Crystal, Space group, Case, Functional, Remark, Result
Pt3Mg2O8, C2/m, "Cl_O, site 4i at 0.4 0 0.63", r²SCAN with HSE06 band edges, further charges may be stable, 0–0 transition energy for hole capture starting from charge state 0 1.98 eV; lattice relaxation energy for hole capture by the 0 charge state 0.42 eV; average phonon energy for hole capture in charge state 0 59 meV; lower bound on the Huang–Rhys factor S for hole capture in charge state 0 7.1; classical barrier ΔEb for non-radiative hole capture in the 0 charge state 1.47 eV; peak emission energy Eem for hole capture at charge 0 (if radiative) 1.57 eV
Ni2NdP2, I4/mmm, -, r²SCAN, "metallic, and in good metals electrons carry most of the heat", Pugh ratio (K/G) 1.59; speed of sound (longitudinal) 5.92 km/s; transverse speed of sound 3.46 km/s; average acoustic velocity 3.84 km/s; T_Debye 466 K; minimal lattice thermal conductivity (k_min) 1.2 W/mK
Be2RbP3O10, C2/c, -, r²SCAN, -, 4p-projected electron count per Rb site in the occupied bands 6.0; normalized first moment of the occupied Rb 4p projected density of states about the VBM -7.83 eV; 3p-projected electron count per P site in the occupied bands 1.1; normalized first moment of the occupied P 3p projected density of states about the VBM -5.38 eV; 2p-projected electron count per O site in the occupied bands 5.0; normalized first moment of the occupied O 2p projected density of states about the VBM -2.86 eV
Ba3Si4As6, P2_1/m, -, r²SCAN+rVV10, -, conduction-band density-of-states effective mass 0.89 mₑ; NC (300 K) 2.1e+19 cm^-3; energy separation to the next conduction band 0.07 eV; effective mass (holes) 0.62 mₑ; hole DOS effective mass 0.68 mₑ; Nv at 300 K 1.4e+19 cm^-3